Computed values

crystal & space group & case & theory & refractive index at 248 nm on HSE06's bands & birefringence at 248 nm on HSE06's bands \\
\hline
Ga4SnGeTe2 & I-42m & wavelength: 248 & HSE06 & 2.40 & 0.136 \\